First-principles data

Compound	Space group	Case	Functional	Result
Ag6Sn	R-3m	-	DFT-r2SCAN	Ag 4d electron count per atom (filled states) 9.9; band center ε_4d − EF of occupied Ag states -4.88 eV; Sn 5s electron count per atom (filled states) 1.7; band center ε_5s − EF of occupied Sn states -7.55 eV; Sn 5p electron count per atom (filled states) 3.3; band center ε_5p − EF of occupied Sn states -3.27 eV
Ag2Ir3O8	C2/m	-	DFT-r2SCAN	fractional change in magnetic moment per fractional change in volume 5.91; bulk modulus B 50.3 GPa
In2AlAsSe3	Cm	at 300 kelvin	r2SCAN+rVV10	κL along a in a single 100 nm grain 1.9 W m-1 K-1; b-axis κph within one 100 nm crystallite 4.9 W m-1 K-1; c-axis lattice thermal conductivity of a single 100 nm grain 2.1 W m-1 K-1
CoPd3	P4/mmm	-	DFT-r2SCAN	ħω_p (intraband, unscreened) 6.56 eV; minimum unscreened plasma energy over polarizations 5.54 eV; lowest plasmon energy ħω_pl 7.95 eV; localised surface plasmon Q factor (−ε1/ε2) for 633 nm light 0.77; solar absorptivity of the opaque material 27 %; visible transmittance T_vis at a film thickness of 10 nm 21 %
1T-NbTe2	-	-	r2SCAN+rVV10	Nb–Te nearest-neighbor distance 2.80 angstrom
perite (PbBiO2Cl)	-	at 300 kelvin	DFT-r2SCAN	third-order force as a percentage of the second-order force for classical thermal displacements 16; percentage share of four-phonon interactions in the scattering of heat-conducting phonons 11; 100 × κC/(κP + κC) 7
MgMnSi	P4/nmm	uniaxial [001] strain of +2.4%, laterally clamped	PET-OMat-S (machine-learned potential)	strain energy Es 4.307 meV atom⁻¹; stress along the uniaxial loading direction (positive for tension) 3.585 GPa
Y2Pt9Al16	Immm	-	DFT-r2SCAN	reflectivity for light of wavelength 450 nm 44 %; reflectivity for light of wavelength 550 nm 50 %; reflectivity for light of wavelength 633 nm 54 %; reflectivity for light of wavelength 650 nm 55 %